Calculated properties

At the r2SCAN+U level, Cr1 In2 O6 Zn1 (P1) shows an effective density of valence states at 300 K of 3e+20 per cm³, a distance to the next valence band of its spin of 0.13 eV and a distance to the valence top of the other spin of 0.45 eV. At the r2SCAN+U level, F4 Li1 V1 (P21/c) shows an effective density of valence states at 300 K of 6e+20 per cm³ and a distance to the next valence band of its spin of 0.00 eV. According to r2SCAN+U, Gd2 O7 W2 (I41/a) has an effective density of valence states at 300 K of 1.8e+20 per cm³, a distance to the next valence band of its spin of 0.04 eV and a distance to the valence top of the other spin of 2.80 eV. At the r2SCAN+U level, Fe7 O12 Si2 (C2/c) shows an effective density of valence states at 300 K of 8.5e+19 per cm³, a distance to the next valence band of its spin of 0.01 eV and a distance to the valence top of the other spin of 0.96 eV. At the r2SCAN+U level, Np3 O10 U2 (P-1) shows an effective density of valence states at 300 K of 2.5e+20 per cm³, a distance to the next valence band of its spin of 0.01 eV and a distance to the valence top of the other spin of 2.54 eV. At the r2SCAN meta-GGA level, O12 Pu1 Sc6 (R-3) shows an effective density of valence states at 300 K of 7.5e+20 per cm³, a distance to the next valence band of its spin of 0.66 eV and a distance to the valence top of the other spin of 0.97 eV. According to r2SCAN+U, B2 Ni1 O16 S4 (C2/c) has an effective density of valence states at 300 K of 1.2e+21 per cm³, a distance to the next valence band of its spin of 0.00 eV and a distance to the valence top of the other spin of 0.04 eV. According to r2SCAN+U, Cr1 Mg30 Ni1 O32 (P4/mmm) has an effective density of valence states at 300 K of 5.4e+20 per cm³ and a distance to the next valence band of its spin of 1.75 eV. At the r2SCAN+U level, Ba4 Fe3 Mo1 O12 (P4/mmm) shows an effective density of valence states at 300 K of 4.6e+19 per cm³, a distance to the next valence band of its spin of 0.17 eV and a distance to the valence top of the other spin of 0.06 eV. According to r2SCAN meta-GGA, KEuCu2F8 (I422) has an effective density of valence states at 300 K of 2.3e+21 per cm³, a distance to the next valence band of its spin of 0.00 eV and a distance to the valence top of the other spin of 0.02 eV. According to r2SCAN+U, Co2Mn3Ti(PO4)6 (P1) has an effective density of valence states at 300 K of 3.9e+20 per cm³, a distance to the next valence band of its spin of 0.63 eV and a distance to the valence top of the other spin of 0.05 eV. At the r2SCAN+U level, Hf1 Mo1 O4 (I41/amd) shows an effective density of valence states at 300 K of 1.4e+20 per cm³, a distance to the next valence band of its spin of 0.04 eV and a distance to the valence top of the other spin of 0.42 eV.